We ran rev-vdW-DF2 on monoclinic chromium rhenium molybdenum oxide (Cr2ReMoO12) (Pm) and found that its conventional cell volume is 191.0 Å³ and its number of atoms in the cell is 16.
When tetragonal cadmium magnesium oxide (CdMg4O5) (I-4m2) is calculated with DFT-PBEsol, the cell volume V is 254.1 Å³ and the number of formula units Z is 2.
We ran PET-MAD-S 1.6+D3(BJ) (machine-learned potential) on triclinic C46H54Si2 (P-1) and found that its cell volume (Z = 1) is 949.6 Å³ and its volume per atom is 9.310 Å³.
When trigonal RbCaAl3Si5O16 (P3) is calculated with r2SCAN+rVV10, the unit cell volume is 359.3 Å³ and the number of formula units Z is 1.
We ran r2SCAN+rVV10 on LuCl2F (P63/mmc) and found that its cell volume is 163.0 Å³, its number of formula units Z is 2 and its volume per atom is 20.38 Å³.
We ran r2SCAN+rVV10 on trigonal intermetallic Li3YBi2 (P-3m1) and found that its unit cell volume (6 atoms) is 134.2 Å³.
We ran PET-OMat-S (machine-learned potential) on orthorhombic intermetallic NbGa (Cmcm) and found that its unit cell volume is 134.6 Å³ and its number of formula units Z is 4.
We ran HSEsol on YTiZr6Cu4 (I4mm) and found that its unit cell volume (24 atoms) is 455.5 Å³.
When orthorhombic indium gallium aluminum phosphide (InGa4AlP6) (Pmm2) is calculated with GFN1-xTB (tight binding), the volume of the conventional unit cell is 272.3 Å³ and the number of atoms in the cell is 12.
When orthorhombic niobium tin gold carbide (Nb8SnAu3C4) (Imm2) is calculated with DFT-r2SCAN, the unit cell volume is 486.1 Å³, the number of atoms in the cell is 32 and the volume per atom is 15.19 Å³.
When Pt9Cd2In (P-3m1) is calculated with DFT-PBEsol, the conventional cell volume (12 atoms) is 189.6 Å³ and the volume per atom is 15.80 Å³.
We ran DFT-r2SCAN on rhombohedral intermetallic Ti6PdSn (R-3) and found that its cell volume (hexagonal axes) is 405.2 Å³ and its number of atoms in the cell is 24.
When cubic rubidium magnesium fluoride is calculated with DFT (LDA), the unit-cell volume (5 atoms) is 63.11 Å³ and the volume per atom is 12.62 Å³.
When triclinic Rb4Na2PdGe2S8 (P-1) is calculated with rev-vdW-DF2, the unit cell volume is 460.0 Å³, the number of atoms in the cell is 17 and the volume per atom is 27.06 Å³.
When BAsO3 (Pbcm) is calculated with r2SCAN+rVV10, the cell volume V is 246.0 Å³ and the number of atoms in the cell is 20.
We ran r2SCAN+D4 on cubic magnesium zinc sulfide (MgZn3S4) (P-43m) and found that its unit cell volume (8 atoms) is 160.8 Å³.
When monoclinic Ir2Sb2TeS (P2_1) is calculated with DFT-r2SCAN, the cell volume is 247.9 Å³, the number of formula units Z is 2 and the volume per atom is 20.66 Å³.
We ran DFT-PBEsol on hexagonal intermetallic Ta2VMn3 (P6_3/mmc) and found that its cell volume (Z = 2) is 158.6 Å³.
When monoclinic lutetium aluminum fluoride (LuAlF6) (P2_1/m) is calculated with DFT-r2SCAN, the unit cell volume is 175.2 Å³ and the number of atoms in the cell is 16.
We ran rev-vdW-DF2 on SnI2 (R-3m) and found that its volume of the unit cell (hexagonal axes) is 735.7 Å³ and its number of formula units Z is 6.
When orthorhombic PtGeS (Pca2_1) is calculated with r2SCAN+rVV10, the unit cell volume (Z = 4) is 203.3 Å³.
We ran DFT-r2SCAN on NbPd5Zn (P4/mmm) and found that its unit cell volume (7 atoms) is 109.5 Å³.
When cubic tetranickel nitride is calculated with DFT-r2SCAN, the volume of the conventional unit cell is 50.28 Å³, the number of formula units Z is 1 and the volume per atom is 10.06 Å³.
When NiRhCuIn (F-43m) is calculated with DFT-r2SCAN, the volume of the conventional unit cell (16 atoms) is 221.8 Å³.